DFT results

* Hf4BiSbAs2 (space group P-6m2): r2SCAN resistivity × MFP, worst axis 62.6 ×10⁻¹⁶ Ω m²
* rhombohedral In3SnO6 (space group R-3): r2SCAN resistivity × MFP, worst axis 36.1 ×10⁻¹⁶ Ω m²
* orthorhombic Mn8Ge (space group Fmmm): r2SCAN resistivity × MFP, worst axis 23.5 ×10⁻¹⁶ Ω m²
* tetragonal MgHf2Ir3 (space group P4/mmm): r2SCAN resistivity × MFP, worst axis 30.6 ×10⁻¹⁶ Ω m²
* monoclinic YAgAl (space group C2/m): r2SCAN resistivity × MFP, worst axis 26.7 ×10⁻¹⁶ Ω m²
* Cs2Rb3SrBr6 (space group C2/m): r2SCAN+rVV10 resistivity × MFP, worst axis 116 ×10⁻¹⁶ Ω m²
* La3Ni3Ga (space group Cmcm): r2SCAN resistivity × MFP, worst axis 24.1 ×10⁻¹⁶ Ω m²
* NiP4 (space group P21/c): r2SCAN resistivity × MFP, worst axis 20.4 ×10⁻¹⁶ Ω m²
* rhombohedral Mg3Rh3Bi (space group R-3m): r2SCAN resistivity × MFP, worst axis 22.5 ×10⁻¹⁶ Ω m²
* tetragonal ZrTi2Pd3 (space group P4/mmm): r2SCAN resistivity × MFP, worst axis 9.68 ×10⁻¹⁶ Ω m²
* orthorhombic La5Ge2C2 (space group Pbam): r2SCAN resistivity × MFP, worst axis 170 ×10⁻¹⁶ Ω m²
* monoclinic MoRh2Pt4 (space group C2/m): r2SCAN resistivity × MFP, worst axis 12.8 ×10⁻¹⁶ Ω m²
* hexagonal CaNi3Ga2 (space group P6/mmm): r2SCAN resistivity × MFP, worst axis 40.5 ×10⁻¹⁶ Ω m²
* MnFeCoGa (space group Pmmm): r2SCAN resistivity × MFP, worst axis 16.0 ×10⁻¹⁶ Ω m², spin polarization of the current 18 %
* tetragonal Sr2FeZrO6 (space group P4/mmm): r2SCAN+U resistivity × MFP, worst axis 131 ×10⁻¹⁶ Ω m², spin polarization of the current 100 %
* monoclinic AgV2S4 (space group C2/m): r2SCAN resistivity × MFP, worst axis 133 ×10⁻¹⁶ Ω m², spin polarization of the current 100 %
* SrPdAl3 (space group Pnma): r2SCAN resistivity × MFP, worst axis 33.2 ×10⁻¹⁶ Ω m²
* monoclinic Sr4PtIn (space group C2/c): r2SCAN resistivity × MFP, worst axis 40.4 ×10⁻¹⁶ Ω m²
* tetragonal Ag3Te (space group I4/mmm): r2SCAN resistivity × MFP, worst axis 43.1 ×10⁻¹⁶ Ω m²
* tetragonal V5As4 (space group I4/m): r2SCAN resistivity × MFP, worst axis 46.4 ×10⁻¹⁶ Ω m²
* monoclinic MgRh5 (space group Cm): r2SCAN resistivity × MFP, worst axis 14.9 ×10⁻¹⁶ Ω m², spin polarization of the current 5 %
* rhombohedral V7W6 (space group R-3m): r2SCAN resistivity × MFP, worst axis 24.7 ×10⁻¹⁶ Ω m²
* orthorhombic LaCrAl4 (space group Pmma): r2SCAN resistivity × MFP, worst axis 38.5 ×10⁻¹⁶ Ω m², spin polarization of the current -11 %
* CaY2Zn9 (space group R-3m): r2SCAN resistivity × MFP, worst axis 15.3 ×10⁻¹⁶ Ω m²
* tetragonal La2YAg2 (space group P4/mbm): r2SCAN resistivity × MFP, worst axis 22.0 ×10⁻¹⁶ Ω m²
* monoclinic La4SiPS2 (space group P2/m): r2SCAN+rVV10 resistivity × MFP, worst axis 30.0 ×10⁻¹⁶ Ω m²
* hexagonal Y3Mg3PdCu2 (space group P-62m): r2SCAN resistivity × MFP, worst axis 20.2 ×10⁻¹⁶ Ω m²
* orthorhombic Sc5HfZr2 (space group Pbam): r2SCAN resistivity × MFP, worst axis 25.6 ×10⁻¹⁶ Ω m²
* tetragonal TiNb5Sb2 (space group P-4m2): r2SCAN resistivity × MFP, worst axis 17.9 ×10⁻¹⁶ Ω m²
* PtAu3Zn8 (space group Fmmm): r2SCAN resistivity × MFP, worst axis 13.3 ×10⁻¹⁶ Ω m²
* orthorhombic Ca6Ga5 (space group Immm): r2SCAN resistivity × MFP, worst axis 24.1 ×10⁻¹⁶ Ω m²
* orthorhombic La2Zn3Sn (space group Fmmm): r2SCAN resistivity × MFP, worst axis 39.4 ×10⁻¹⁶ Ω m², spin polarization of the current 32 %